First-principles data

1. Na<sub>2</sub>TaBiO<sub>6</sub> (P4/mmm): PBEsol unit cell volume (10 atoms) 135.7 Å³, volume per atom 13.57 Å³
2. Sc<sub>4</sub>CuRuAg<sub>4</sub> (Cmmm): N12 unit cell volume 351.5 Å³, number of atoms in the cell 20
3. molybdenum diboride (P6<sub>3</sub>/mmc): r2SCAN unit cell volume (Z = 4) 109.7 Å³
4. Al<sub>2</sub>PN (P-4m2): PBEsol unit cell volume (Z = 1) 59.03 Å³
5. Au<sub>6</sub>InSn (Fmmm): PBEsol unit cell volume (32 atoms) 599.9 Å³, volume per atom 18.75 Å³
6. Sn<sub>3</sub>PbS<sub>4</sub> (Pm-3m): PET-OMAD-S (machine-learned potential) unit cell volume (8 atoms) 193.2 Å³
7. beta-pyrochlore CsW<sub>2</sub>O<sub>6</sub>: SevenNet-0 (machine-learned potential) unit cell volume (72 atoms) 1162 Å³
8. VMoN (Imma): LDA unit cell volume (12 atoms) 129.8 Å³, volume per atom 10.82 Å³
9. lithium hexafluorophosphate (Fm-3m): LDA unit cell volume (32 atoms) 360.1 Å³
10. Ir<sub>4</sub>In<sub>3</sub>Pb<sub>3</sub> (P2/m): rMS-RPBEl unit cell volume 206.4 Å³, number of atoms in the cell 10, volume per atom 20.64 Å³
11. Ru<sub>5</sub>Si<sub>3</sub> (Cmmm): PET-OMat-S (machine-learned potential) unit cell volume 210.9 Å³, number of atoms in the cell 16
12. MoSn<sub>2</sub>S<sub>6</sub> (R-3): rev-vdW-DF2 unit cell volume (hexagonal axes, Z = 3) 583.1 Å³